We ran r2SCAN on VFeRhGa [F-43m] and found that its maximum spin moment within an atomic sphere is 2.33 Bohr magnetons. When FeCrB [P-62m, hexagonal] is calculated with r2SCAN, the maximum spin moment within an atomic sphere is 1.68 Bohr magnetons.